DFT results

LaYMgAl [P4mm] | r²SCAN | unit cell volume (4 atoms): 109.9 Å³
AlB5As6 [Amm2] | PBE+D3(BJ) | unit cell volume (Z = 2): 445.3 Å³
Sr6YAl(BO3)6 [R-3] | r²SCAN | unit cell volume (hexagonal axes, 96 atoms): 1164 Å³
HfS3 [P21/m] | PBE+D3(BJ) | unit cell volume (8 atoms): 158.7 Å³
CaGaAlS4 [P4/nbm] | PET-OMAD-S (machine-learned potential) | unit cell volume: 297.4 Å³ | number of formula units Z: 2 | volume per atom: 21.24 Å³
Sc2InAl2N5 [C2/m] | PBEsol | unit cell volume: 413.0 Å³ | number of formula units Z: 4
ScAlB4 [Cmmm] | r2SCAN+rVV10 | unit cell volume: 223.4 Å³ | number of atoms in the cell: 24
Ga2PAs [Cm] | PBEsol | unit cell volume: 512.1 Å³ | number of formula units Z: 6
MnCoNi6 [P4/mmm] | PET-OMat-S (machine-learned potential) | unit cell volume (Z = 1): 88.58 Å³ | volume per atom: 11.07 Å³
Hf5Zn4Al [P4/mmm] | MS-B86bl | unit cell volume (Z = 1): 178.2 Å³
cubic perovskite cesium lead bromide | r²SCAN | unit cell volume: 207.2 Å³ | number of formula units Z: 1
InCuO [P4322] | r²SCAN | unit cell volume: 217.2 Å³ | number of atoms in the cell: 12